- AgCu2SbTe4 in I-4: r²SCAN+rVV10 formation energy from the elements 0.0 eV/atom
- YScTe3 in P2/c: r²SCAN+rVV10 formation energy from the elements -1.6 eV/atom